r²SCAN+rVV10 run on Tm5Os2Te2 (Cmce, orthorhombic) (remark: 4f moments left out) finished: magnetic moment = 0.00 μB per atom
r2SCAN run on SrCa3Ni8 (R3m, rhombohedral) finished: plasma frequency = 2.98 eV, rms Fermi velocity = 2.62 ×10⁵ m/s, resistivity times mean free path = 16.0 ×10⁻¹⁶ Ω m², lowest plasma frequency = 2.94 eV, highest plasma frequency = 3.01 eV, resistivity times mean free path along best axis = 15.8 ×10⁻¹⁶ Ω m²
PET-OMat-S (machine-learned potential) run on CaRhPtO6 (P312, trigonal) finished: lowest optical phonon at the zone centre (negative if imaginary) = 162.8 cm⁻¹
r2SCAN run on TaRu2Zn (P4/mmm, tetragonal) finished: shear modulus = 106 GPa, Young's modulus = 276 GPa, Poisson ratio = 0.31, density = 12.8 g/cm³, hydrostatic bulk modulus = 240 GPa, universal anisotropy index = 0.11